We ran r2SCAN+rVV10 with HSE06 band edges on the tetragonal FeF$_{2}$(001)/cubic PbTe(100) heterointerface and found that its valence band offset of FeF$_{2}$ with respect to PbTe is -0.430 eV and its conduction band offset of FeF$_{2}$ with respect to PbTe is 2.89 eV. We ran r2SCAN+rVV10 with HSE06 band edges on the rhombohedral MgPdF$_{6}$(11-20)/tetragonal GeO$_{2}$(100) heterointerface and found that its valence band offset of MgPdF$_{6}$ with respect to GeO$_{2}$ is -1.98 eV and its conduction band offset of MgPdF$_{6}$ with respect to GeO$_{2}$ is -1.50 eV. When the rhombohedral Ba$_{3}$As$_{2}$O$_{8}$(0001)/rhombohedral Al$_{2}$O$_{3}$(0001) heterointerface is calculated with r2SCAN+rVV10 with HSE06 band edges, the valence band offset of Ba$_{3}$As$_{2}$O$_{8}$ with respect to Al$_{2}$O$_{3}$ is 0.00178 eV and the conduction band offset of Ba$_{3}$As$_{2}$O$_{8}$ with respect to Al$_{2}$O$_{3}$ is -1.92 eV. We ran r2SCAN+rVV10 with HSE06 band edges on the cubic ZnFe$_{2}$O$_{4}$(100)/tetragonal Cu$_{2}$ZnSiTe$_{4}$(001) heterointerface and found that its valence band offset of ZnFe$_{2}$O$_{4}$ with respect to Cu$_{2}$ZnSiTe$_{4}$ is -1.70 eV and its conduction band offset of ZnFe$_{2}$O$_{4}$ with respect to Cu$_{2}$ZnSiTe$_{4}$ is 0.31 eV. We ran r2SCAN+rVV10 with HSE06 band edges on R-3c ZnCO3(10-14) on I4/mcm BaTe2(100) and found that its valence band offset of ZnCO$_{3}$ with respect to BaTe$_{2}$ is -3.83 eV and its conduction band offset of ZnCO$_{3}$ with respect to BaTe$_{2}$ is 0.932 eV. We ran r2SCAN+rVV10 with HSE06 band edges on P42/mnm GeO2(100) on Pnma AlO2H(100) and found that its valence band offset of GeO$_{2}$ with respect to AlO$_{2}$H is -0.162 eV and its conduction band offset of GeO$_{2}$ with respect to AlO$_{2}$H is -4.26 eV. When the cubic SrF$_{2}$(110)/tetragonal BaTe$_{2}$(112) heterointerface is calculated with r2SCAN+rVV10 with HSE06 band edges, the valence band offset of SrF$_{2}$ with respect to BaTe$_{2}$ is -6.21 eV and the conduction band offset of SrF$_{2}$ with respect to BaTe$_{2}$ is 1.79 eV. We ran r2SCAN+rVV10 with HSE06 band edges on the chalcopyrite MgGeP$_{2}$(100)/TiO$_{2}$(112) [I4$_{1}$/amd] heterointerface and found that its valence band offset of MgGeP$_{2}$ with respect to TiO$_{2}$ is 2.88 eV and its conduction band offset of MgGeP$_{2}$ with respect to TiO$_{2}$ is 1.37 eV. We ran r2SCAN+rVV10 with HSE06 band edges on the rhombohedral MoS$_{2}$(0001)/monoclinic PbTi$_{3}$O$_{7}$(001) heterointerface and found that its valence band offset of MoS$_{2}$ with respect to PbTi$_{3}$O$_{7}$ is 1.13 eV and its conduction band offset of MoS$_{2}$ with respect to PbTi$_{3}$O$_{7}$ is -0.75 eV. We ran r2SCAN+rVV10 with HSE06 band edges on I41/amd YPO4(100) on P-3m1 La2O2Se(0001) and found that its valence band offset of YPO$_{4}$ with respect to La$_{2}$O$_{2}$Se is -2.95 eV and its conduction band offset of YPO$_{4}$ with respect to La$_{2}$O$_{2}$Se is 1.66 eV. We ran r2SCAN+rVV10 with HSE06 band edges on the scheelite-type CaZnF$_{4}$(001)/monoclinic BiVO$_{4}$(010) heterointerface and found that its valence band offset of CaZnF$_{4}$ with respect to BiVO$_{4}$ is -2.85 eV and its conduction band offset of CaZnF$_{4}$ with respect to BiVO$_{4}$ is 1.84 eV. We ran r2SCAN+rVV10 with HSE06 band edges on the cubic MgS(100)/rhombohedral Al$_{2}$O$_{3}$(11-23) heterointerface and found that its valence band offset of MgS with respect to Al$_{2}$O$_{3}$ is 2.69 eV and its conduction band offset of MgS with respect to Al$_{2}$O$_{3}$ is -1.67 eV. When the cubic CdS(100)/orthorhombic Sr$_{3}$Sn$_{2}$O$_{7}$(100) heterointerface is calculated with r2SCAN+rVV10 with HSE06 band edges, the valence band offset of CdS with respect to Sr$_{3}$Sn$_{2}$O$_{7}$ is 0.868 eV and the conduction band offset of CdS with respect to Sr$_{3}$Sn$_{2}$O$_{7}$ is -1.15 eV. When the orthorhombic BiF$_{3}$(010)/cubic K$_{2}$PdCl$_{6}$(100) heterointerface is calculated with r2SCAN+rVV10 with HSE06 band edges, the valence band offset of BiF$_{3}$ with respect to K$_{2}$PdCl$_{6}$ is -2.25 eV. When R3m GeTe(11-20) on R-3c NaNO3(10-14) is calculated with r2SCAN+rVV10 with HSE06 band edges, the valence band offset of GeTe with respect to NaNO$_{3}$ is 3.32 eV and the conduction band offset of GeTe with respect to NaNO$_{3}$ is -1.10 eV. We ran r2SCAN+rVV10 with HSE06 band edges on the hexagonal SrTa$_{4}$O$_{11}$(10-12)/hexagonal MoS$_{2}$(0001) heterointerface and found that its valence band offset of SrTa$_{4}$O$_{11}$ with respect to MoS$_{2}$ is -1.35 eV and its conduction band offset of SrTa$_{4}$O$_{11}$ with respect to MoS$_{2}$ is 2.11 eV. We ran r2SCAN+rVV10 with HSE06 band edges on the rhombohedral InF$_{3}$(0001)/trigonal La$_{2}$O$_{3}$(0001) heterointerface and found that its valence band offset of InF$_{3}$ with respect to La$_{2}$O$_{3}$ is -3.99 eV and its conduction band offset of InF$_{3}$ with respect to La$_{2}$O$_{3}$ is -2.83 eV. We ran r2SCAN+rVV10 with HSE06 band edges on the trigonal HfS$_{2}$(0001)/CsCl-type TlCl(110) heterointerface and found that its valence band offset of HfS$_{2}$ with respect to TlCl is -0.759 eV and its conduction band offset of HfS$_{2}$ with respect to TlCl is -1.18 eV. When the rhombohedral RbErO$_{2}$(10-14)/cubic PbSe(110) heterointerface is calculated with r2SCAN+rVV10 with HSE06 band edges (remark: 4f levels left out), the valence band offset of RbErO$_{2}$ with respect to PbSe is -2.21 eV and the conduction band offset of RbErO$_{2}$ with respect to PbSe is 2.57 eV. When the orthorhombic InSbS$_{3}$(001)/cubic La$_{2}$O$_{3}$(110) heterointerface is calculated with r2SCAN+rVV10 with HSE06 band edges, the valence band offset of InSbS$_{3}$ with respect to La$_{2}$O$_{3}$ is 0.38 eV and the conduction band offset of InSbS$_{3}$ with respect to La$_{2}$O$_{3}$ is -2.38 eV. When the rhombohedral TlBiS$_{2}$(10-14)/rhombohedral GeTe(11-20) heterointerface is calculated with r2SCAN+rVV10 with HSE06 band edges, the valence band offset of TlBiS$_{2}$ with respect to GeTe is -0.205 eV and the conduction band offset of TlBiS$_{2}$ with respect to GeTe is -0.513 eV. We ran r2SCAN+rVV10 with HSE06 band edges on R-3m Sb2Te3(0001) on I4/mmm SrO2(001) and found that its valence band offset of Sb$_{2}$Te$_{3}$ with respect to SrO$_{2}$ is 1.55 eV and its conduction band offset of Sb$_{2}$Te$_{3}$ with respect to SrO$_{2}$ is -2.94 eV. When the cuprite Cu$_{2}$O(110)/cubic ZnGa$_{2}$O$_{4}$(110) heterointerface is calculated with r2SCAN+rVV10 with HSE06 band edges, the valence band offset of Cu$_{2}$O with respect to ZnGa$_{2}$O$_{4}$ is 2.93 eV and the conduction band offset of Cu$_{2}$O with respect to ZnGa$_{2}$O$_{4}$ is 0.459 eV. We ran r2SCAN+rVV10 with HSE06 band edges on the cubic InSb(110)/tetragonal InGaSb$_{2}$(100) [zincblende (110)] heterointerface, fit 3 (remark: this method missed its lab check) and found that its valence band offset of InSb with respect to InGaSb$_{2}$ is -0.05 eV and its conduction band offset of InSb with respect to InGaSb$_{2}$ is -0.07 eV. We ran r2SCAN+rVV10 with HSE06 band edges on the monoclinic InNbO$_{4}$(010)/cubic SrF$_{2}$(111) heterointerface and found that its valence band offset of InNbO$_{4}$ with respect to SrF$_{2}$ is 2.39 eV and its conduction band offset of InNbO$_{4}$ with respect to SrF$_{2}$ is -1.81 eV. When the orthorhombic YF$_{3}$(010)/TiO$_{2}$(110) [P4$_{2}$/mnm] heterointerface is calculated with r2SCAN+rVV10 with HSE06 band edges, the valence band offset of YF$_{3}$ with respect to TiO$_{2}$ is -3.27 eV and the conduction band offset of YF$_{3}$ with respect to TiO$_{2}$ is 3.67 eV. When the trigonal La$_{2}$O$_{3}$(0001)/hexagonal InGaO$_{3}$(0001) heterointerface is calculated with r2SCAN+rVV10 with HSE06 band edges, the valence band offset of La$_{2}$O$_{3}$ with respect to InGaO$_{3}$ is 2.02 eV and the conduction band offset of La$_{2}$O$_{3}$ with respect to InGaO$_{3}$ is 4.00 eV. When Fm-3m BaTe(100) on R-3m NaLuS2(10-14) is calculated with r2SCAN+rVV10 with HSE06 band edges, the valence band offset of BaTe with respect to NaLuS$_{2}$ is 0.90 eV and the conduction band offset of BaTe with respect to NaLuS$_{2}$ is -0.30 eV. We ran r2SCAN+rVV10 with HSE06 band edges on the trigonal SrMg$_{2}$As$_{2}$(0001)/trigonal Ge$_{2}$Sb$_{2}$Te$_{5}$(0001) heterointerface and found that its valence band offset of SrMg$_{2}$As$_{2}$ with respect to Ge$_{2}$Sb$_{2}$Te$_{5}$ is 0.39 eV and its conduction band offset of SrMg$_{2}$As$_{2}$ with respect to Ge$_{2}$Sb$_{2}$Te$_{5}$ is 1.92 eV. We ran r2SCAN+rVV10 with HSE06 band edges on F-43m SiC(111)B on Fm-3m Li2O(111) and found that its valence band offset of SiC with respect to Li$_{2}$O is 1.33 eV and its conduction band offset of SiC with respect to Li$_{2}$O is -3.12 eV. We ran r2SCAN+rVV10 with HSE06 band edges on the tetragonal CuGaSe$_{2}$(110)/perovskite CaSnO$_{3}$(100) heterointerface and found that its valence band offset of CuGaSe$_{2}$ with respect to CaSnO$_{3}$ is 3.30 eV and its conduction band offset of CuGaSe$_{2}$ with respect to CaSnO$_{3}$ is 0.454 eV. When the trigonal Pr$_{2}$O$_{3}$(01-11)/tetragonal CdAs$_{2}$(100) heterointerface is calculated with r2SCAN+rVV10 with HSE06 band edges (remark: 4f levels left out), the valence band offset of Pr$_{2}$O$_{3}$ with respect to CdAs$_{2}$ is -2.68 eV and the conduction band offset of Pr$_{2}$O$_{3}$ with respect to CdAs$_{2}$ is 1.61 eV.